Computed values

La6Co3Bi [P21/m] by DFT (r2SCAN) => N(E_F) including spin-orbit coupling 0.63 per eV per atom
MoAs2O7 [P21/c] by r2SCAN+U+rVV10 => average Bader volume per Mo atom 9.4 Å³, average Bader volume per As atom 11.3 Å³, average Bader volume per O atom 15.1 Å³
alpha-Mg3Bi2 [P-3m1], Bi 4f7/2 core level by hybrid DFT (HSE06) => core-electron binding energy (CEBE) measured from the VB top 155.19 eV
Fm-3m Cu(111) on P-6m2 GaSe(0001), fit 2 by r2SCAN+rVV10 (remark: this method failed a lab check: work of separation) => work per unit area to separate the interface into two free surfaces 0.610 J/m²
Si39P2Se40S39 [P1] by vdW-DF3-opt2 => ΔE_f -0.5 eV/atom
SrNi2TeO6 [R3] by r2SCAN+U shifted to the HSE06 gap => n_o(589 nm) 2.03, refractive index at 589 nm for light polarized along c 2.00
(011) SrSbF5 surface [Pbcm], F-terminated, with 2 F beneath, from the bulk band edges by hybrid DFT (HSE06) => surface ionization potential 7.8 eV
Bi4O3(BO3)2 [P2_1/c] by DFT (r2SCAN) => highest LO frequency of the IR-active modes 1330 cm^-1